DFT results

CrC₃O₆ (No. 15)
functional: r2SCAN+U+rVV10
unit cell volume (Z = 8): 1055 Å³

cubic germanium monoselenide
functional: HSEsol
cell volume: 171.3 Å³
number of formula units Z: 4